- LiRhPb4 [I4/mcm]: r2SCAN+rVV10 shear modulus G 26 GPa, Young modulus 69 GPa